H3SBr (space group R3m) by r2SCAN+D3(BJ) (remark: doubtful: it relaxed to a cell whose proportions differ from the given one's by over 8%) => lowest Γ-point phonon frequency excluding acoustic modes (imaginary reported as negative) 115.1 1/cm
MoTiSe3Te (space group P3m1) by r2SCAN+rVV10 => lowest Γ-point phonon frequency excluding acoustic modes (imaginary reported as negative) 23.69 1/cm
Li4K2AsSb (space group Pmm2) by PBEsol => lowest Γ-point phonon frequency excluding acoustic modes (imaginary reported as negative) 66.82 1/cm
B2CSe (space group I-42d) by PET-OMat-S (machine-learned potential) => lowest Γ-point phonon frequency excluding acoustic modes (imaginary reported as negative) 240.5 1/cm, lattice thermal conductivity at 300 K, averaged over x, y and z 61.57 W m-1 K-1, phonon thermal conductivity perpendicular to the c-axis at 300 K 59.13 W m-1 K-1, κ_L along the c axis at 300 K 66.44 W m-1 K-1, average lattice thermal conductivity of the isotopically pure crystal at 300 K 70.31 W m-1 K-1
KInTe2 (space group I-4m2) by PBEsol => lowest Γ-point phonon frequency excluding acoustic modes (imaginary reported as negative) 50.42 1/cm, lattice thermal conductivity at 300 K, averaged over x, y and z 1.019 W m-1 K-1, phonon thermal conductivity perpendicular to the c-axis at 300 K 1.220 W m-1 K-1, κ_L along the c axis at 300 K 0.617 W m-1 K-1, average lattice thermal conductivity of the isotopically pure crystal at 300 K 1.024 W m-1 K-1
InNiPdTi (space group F-43m) by MACE-MPA-0 (machine-learned potential) => lowest Γ-point phonon frequency excluding acoustic modes (imaginary reported as negative) 100.2 1/cm
SnZr3O8 (space group P-43m) by rigid-ion Morse (force field) => lowest Γ-point phonon frequency excluding acoustic modes (imaginary reported as negative) 104.4 1/cm
ZnBe3SeTe3 (space group Pm), ε_biax = -2% in the (100) plane by HSE06 => lowest Γ-point phonon frequency excluding acoustic modes (imaginary reported as negative) 56.79 1/cm
B3N2P (space group Imm2) by BLYP => lowest Γ-point phonon frequency excluding acoustic modes (imaginary reported as negative) 384.9 1/cm
Al3GaSb3As (space group Pmm2) by SevenNet-l3i5 (machine-learned potential) => lowest Γ-point phonon frequency excluding acoustic modes (imaginary reported as negative) 56.80 1/cm
ZnLaCaSbO6 (space group Cm) by r2SCAN => lowest Γ-point phonon frequency excluding acoustic modes (imaginary reported as negative) 83.52 1/cm, average electronic part of the relative permittivity 4.210, long-wavelength refractive index n_∞ averaged over polarisation directions 2.052
SnInCu (space group P63mc) by PET-OMat-S (machine-learned potential) => lowest Γ-point phonon frequency excluding acoustic modes (imaginary reported as negative) 48.64 1/cm
In3Ru (space group P42/mnm), ε_biax = +2% in the (110) plane by PBEsol => lowest Γ-point phonon frequency excluding acoustic modes (imaginary reported as negative) 44.88 1/cm
AlTi2NbB (space group P4/mmm) by HSEsol => lowest Γ-point phonon frequency excluding acoustic modes (imaginary reported as negative) 172.5 1/cm
SrCsCO3F (space group P-6m2) by SevenNet-l3i5 (machine-learned potential) => lowest Γ-point phonon frequency excluding acoustic modes (imaginary reported as negative) 82.23 1/cm
Sn2Pb3SeTe4 (space group R-3m), +1.6% biaxial strain in (11-20), no Poisson relaxation by r2SCAN => lowest Γ-point phonon frequency excluding acoustic modes (imaginary reported as negative) -46.09 1/cm
TaMo3 (space group Fm-3m) by HSE06 => lowest Γ-point phonon frequency excluding acoustic modes (imaginary reported as negative) 195.1 1/cm
AlHg2 (space group P63mc) by MACE-MPA-0 (machine-learned potential) => lowest Γ-point phonon frequency excluding acoustic modes (imaginary reported as negative) 42.36 1/cm
PbSn2Ta9 (space group C2/m) by HSE06 => lowest Γ-point phonon frequency excluding acoustic modes (imaginary reported as negative) -28.20 1/cm
BeZn3Se3Te (space group Pmm2) by PET-OMAD-S (machine-learned potential) => lowest Γ-point phonon frequency excluding acoustic modes (imaginary reported as negative) 49.02 1/cm
C49 HfSi2 (space group Cmcm), at 4 GPa by PBEsol => lowest Γ-point phonon frequency excluding acoustic modes (imaginary reported as negative) 122.5 1/cm
Mn5WHf4 (space group P4/mmm) by r2SCAN (remark: doubtful) => lowest Γ-point phonon frequency excluding acoustic modes (imaginary reported as negative) 44.49 1/cm
BaAg2Br8 (space group I422) by SOGGA => lowest Γ-point phonon frequency excluding acoustic modes (imaginary reported as negative) 34.10 1/cm
Ag3Rb2FrP2 (space group R-3m) by PBEsol => lowest Γ-point phonon frequency excluding acoustic modes (imaginary reported as negative) 42.25 1/cm